{"compound": "Ba2CaPbTi4O12", "space_group": "Fmm2", "method": "HISS", "conventional cell volume [Å³]": 980.9, "number of formula units Z": 4}
{"compound": "MgO", "space_group": "Fm-3m", "method": "r2SCAN+D4", "cell volume V (Z = 4) [Å³]": 73.17, "volume per atom [Å³]": 9.146}
{"compound": "GeSnC", "space_group": "P2/c", "method": "PET-OMat-S (machine-learned potential)", "volume of the conventional unit cell (Z = 4) [Å³]": 238.8, "volume per atom [Å³]": 19.90}
{"compound": "PbGaSbO6", "space_group": "P42nm", "method": "DFT (r2SCAN)", "conventional cell volume [Å³]": 212.0, "number of formula units Z": 2, "volume per atom [Å³]": 11.78}
{"compound": "MgCr2Si2O8", "space_group": "P-3c1", "method": "PBE+U", "volume of the unit cell (Z = 2) [Å³]": 327.3}
{"compound": "SrS2", "space_group": "I4/mcm", "method": "PET-OMAD-S (machine-learned potential)", "conventional cell volume (12 atoms) [Å³]": 276.4}
{"compound": "NbGa3", "space_group": "I4/mmm", "method": "DFT-PBE", "unit cell volume (8 atoms) [Å³]": 128.9}
{"compound": "Co2GaGe", "space_group": "Fm-3m", "method": "DFT (r2SCAN)", "unit cell volume [Å³]": 188.5, "number of formula units Z": 4, "volume per atom [Å³]": 11.78}
{"compound": "Ni4AgAuSn8", "space_group": "C2/m", "method": "MACE-MPA-0 (machine-learned potential)", "unit cell volume [Å³]": 575.1, "number of atoms in the cell": 28}
{"compound": "Hf2Hg", "space_group": "I4/mmm", "method": "SevenNet-l3i5 (machine-learned potential)", "unit-cell volume [Å³]": 131.7, "number of formula units Z": 2}
{"compound": "Hg6SSe2Te3", "space_group": "P3m1", "method": "DFT (r2SCAN)", "unit cell volume [Å³]": 383.5, "number of atoms in the cell": 12, "volume per atom [Å³]": 31.96}
{"compound": "Ba3SnS4", "space_group": "Pmm2", "method": "DFT-PBEsol", "cell volume V (Z = 1) [Å³]": 240.8}
{"compound": "CaAl12O19", "space_group": "P63/mmc", "method": "DFT (r2SCAN)", "unit cell volume (64 atoms) [Å³]": 584.3}
{"compound": "Ca4Fe3CrO10", "space_group": "P21/c", "method": "r2SCAN+U", "cell volume [Å³]": 443.2, "number of formula units Z": 2}
{"compound": "antifluorite Be2C", "method": "DFT (r2SCAN)", "unit cell volume [Å³]": 81.07, "number of atoms in the cell": 12, "volume per atom [Å³]": 6.756}
{"compound": "LaCuSi", "space_group": "P63/mmc", "method": "PET-OMat-S (machine-learned potential)", "cell volume (Z = 2) [Å³]": 128.6, "volume per atom [Å³]": 21.43}
{"compound": "ordered Mg0.5Zn0.5In2O4", "space_group": "F-43m", "method": "DFT-PBE", "volume of the conventional unit cell (56 atoms) [Å³]": 736.9}
{"compound": "K4CdAs2", "space_group": "R-3m", "method": "r2SCAN+rVV10", "conventional cell volume (hexagonal axes, Z = 3) [Å³]": 789.4}
{"compound": "LiScPb2O6", "space_group": "R3", "method": "DFT (r2SCAN)", "unit-cell volume (hexagonal axes, 30 atoms) [Å³]": 376.6}
{"compound": "CoGe2", "space_group": "Cmce", "method": "PET-MAD-S 1.6 (machine-learned potential)", "conventional cell volume [Å³]": 336.8, "number of formula units Z": 8}
{"compound": "Zn3SSeTe", "space_group": "Imm2", "method": "DFT (LDA)", "cell volume [Å³]": 274.0, "number of atoms in the cell": 12, "volume per atom [Å³]": 22.83}
{"compound": "Ba8Bi16O47S", "space_group": "Cm", "method": "DFT (r2SCAN)", "conventional cell volume [Å³]": 2542, "number of atoms in the cell": 144}
{"compound": "HfMoGa", "space_group": "I4mm", "method": "rSCAN", "cell volume (Z = 2) [Å³]": 103.0, "volume per atom [Å³]": 17.16}
{"compound": "NiCu3", "space_group": "R-3m", "method": "DFT-PBEsol", "conventional cell volume (hexagonal axes) [Å³]": 132.5, "number of formula units Z": 3}
{"compound": "TaRhRu2", "space_group": "I-4m2", "method": "DFT (r2SCAN)", "volume of the conventional unit cell [Å³]": 116.2, "number of atoms in the cell": 8}
{"compound": "B2NAs", "space_group": "R3m", "method": "GFN1-xTB (tight binding)", "volume of the conventional unit cell (hexagonal axes, 24 atoms) [Å³]": 230.9, "volume per atom [Å³]": 9.622}
{"compound": "Cd3SbClI2", "space_group": "Pm", "method": "DFT (r2SCAN)", "unit-cell volume [Å³]": 269.2, "number of atoms in the cell": 7}
{"compound": "ZrTiTa4Si12", "space_group": "P2", "method": "DFT (r2SCAN)", "unit cell volume (18 atoms) [Å³]": 264.1}
{"compound": "CaFCl", "space_group": "P4/nmm", "method": "DFT (LDA)", "cell volume [Å³]": 94.75, "number of formula units Z": 2}
{"compound": "HfGe2N4", "space_group": "Fd-3m", "method": "DFT (r2SCAN)", "conventional cell volume (56 atoms) [Å³]": 620.1}
{"compound": "Ba2SnO4", "space_group": "Pbam", "method": "SevenNet-l3i5 (machine-learned potential)", "volume of the conventional unit cell [Å³]": 245.5, "number of formula units Z": 2}
{"compound": "Ta2V2CN", "space_group": "Pm", "method": "PET-OMAD-S (machine-learned potential)", "unit cell volume [Å³]": 71.64, "number of formula units Z": 1}